1. amorphous Ge17Sb11Te72 (at.%): r2SCAN+rVV10 (remark: a learned potential made the glass) vibrational entropy at 300 K 5.92 k_B per atom, zero-point energy 18.5 meV/atom
2. amorphous HfO2–Sc2O3 (80.2 mol% HfO2, 19.8 mol% Sc2O3): r2SCAN+rVV10 (remark: a learned potential made the glass) vibrational entropy at 300 K 2.36 k_B per atom, zero-point energy 67.8 meV/atom